Formula	Space group	Functional	Static εr	measured
PdGa2Se4	I4/m	r2SCAN+rVV10	11.1	-
ScInAlN3	P3m1	DFT (PBEsol)	34.1	-
NdAlO3	R-3c	DFT (r2SCAN)	23.5	static permittivity 22.3 (ceramic, at 10 GHz)
KInO2	I-42d	DFT (r2SCAN)	9.3	-